First-principles data

crystal  space group  theory  effective valence band density of states (300 K) [per cm³]  spacing between the uppermost valence band and the next one of like spin [eV]  energy spacing ΔE between the α- and β-spin valence-band tops [eV]
Cs4AmO4  #12  r²SCAN  1.6e+20  0.80  1.84
Sr3NiScO6  #15  r2SCAN+U  2.3e+20  0.00  0.81
Sr2MgRhO5  Cmc21  r²SCAN  4.2e+20  0.00  0.11
MgNiFe4O8  #12  r2SCAN+U  2.4e+19  0.38  0.70
Cs3GaU3S8  #166  r2SCAN+rVV10  1.6e+20  1.67  0.14
GaCrNbO6  P42nm  r2SCAN+U  8.9e+19  0.00  0.25
TlAgCoBr4  #82  r2SCAN+U+rVV10  9.1e+19  0.02  0.07
Mn2HfS4  P4122  r²SCAN  1.6e+19  0.00  0.42
NiMn3Cr2(PO4)6  #1  r2SCAN+U  9.7e+19  0.26  0.75
MnCl4 (manganese(IV) chloride)  #13  r2SCAN+U+rVV10  1.6e+20  0.00  0.00
Mn(SO4)2 (manganese disulfate)  #146  r2SCAN+U  1.5e+21  0.00  0.02
C12H16CuN4O4  P21/c  r2SCAN+rVV10  2.7e+20  0.00  0.33